| formula | symmetry | method | result |
|---|---|---|---|
| Ba₈PtP₂ | C2/m, #12 | r2SCAN | main component Vzz of the EFG tensor at P -1.07 ×10²¹ V/m²; EFG asymmetry parameter η at the P site 0.09 |
| Mg₆NiCoO₈ | P4/mmm, #123 | r2SCAN+U | valence-band separation Ev1 − Ev2 within the VBM spin channel 0.07 eV |
| antiperovskite Ca₃PbO | Pm3̄m, #221 | MACE-MPA-0 (machine-learned potential) | largest normal-mode wavenumber at the simulation cell's Brillouin-zone center 276.9 cm⁻¹ |
| BaPTe3 | P21/c | r2SCAN+SOC | SOC-corrected r2SCAN band gap 1.31 eV |